Calculated properties

monoclinic In3Ga2AlP6 (space group Pm), neutral missing gallium atom (site 2 of 2), relative to the pure elements, supercell of 24 atoms by DFT (PBEsol) -> defect formation enthalpy ΔHf 4.4 eV
Sn(100)–LaScO3(100) interface by r²SCAN+rVV10 (remark: this method failed a lab check: a work of adhesion's change between two substrates) -> ideal work of separation (W_sep) 0.860 J/m2, adhesion work (no more than twice the surface energy of the metal) 0.860 J/m2, equilibrium contact angle 63.4 degrees
K2NaAg3Sb2 (space group R-3m) by r²SCAN+D3(BJ)-ATM (remark: doubtful: it includes the strain energy of another functional's geometry) -> formation enthalpy -0.3 eV atom⁻¹
L21 MnFe2Ga by PBEsol+DMFT (remark: not the ground state) -> largest local d moment surviving at long times in the paramagnet 2.904 μB, largest instantaneous d-shell magnetic moment 3.218 μB
orthorhombic Cs2Li3GaO4 (space group Ibam) by DFT (r2SCAN) -> calculated band gap 4.6 eV
tetragonal Cs2CaH2F2 (space group I4/mmm), pressurized to 2 GPa by PBE0+SOC -> lowest optical-branch frequency at the BZ center (negative for an imaginary mode) 54.36 cm⁻¹
NbVO5 (space group Pnma) by DFT (r2SCAN) -> lowest optical-branch frequency at the BZ center (negative for an imaginary mode) -39.82 cm⁻¹
beta-cobalt orthosilicate by hybrid DFT (HSE06) -> maximum absolute local magnetic moment on Co (atomic-sphere integration) 2.63 μB; vs experimental value: Co2SiO4 (olivine, Pnma): ordered moment = 3.3 μB (for Co, neutron diffraction)